Simulation summary

We ran r²SCAN on PbSb2O6-type NiSb2O6 (at 6 GPa) and found that its net magnetic moment is 0.22 μB per atom.

When orthorhombic Rb20Ge5O4 (space group I222) is calculated with GGA-PBEsol, the net magnetic moment is 0.00 μB per atom.

When tetragonal ThNd2O4Te (space group P4/mmm) is calculated with HSE (remark: 4f moments left out), the net magnetic moment is 0.00 μB per atom.

We ran GGA-PBEsol on cubic Ni4N (space group Pm-3m) (+2.4% (001) biaxial strain) and found that its net magnetic moment is 0.30 μB per atom.

We ran HSEsol on orthorhombic PtCsBS3 (space group Cmcm) and found that its net magnetic moment is 0.00 μB per atom.

We ran r²SCAN on tetragonal Ga2ZnFeSr (space group P4/mmm) and found that its net magnetic moment is 0.00 μB per atom.

When rhombohedral GaGeTe (space group R-3m) is calculated with r²SCAN+rVV10, the net magnetic moment is 0.00 μB per atom.

When kosmochlor (CrNaSi2O6) is calculated with r²SCAN+D4, the net magnetic moment is 0.30 μB per atom.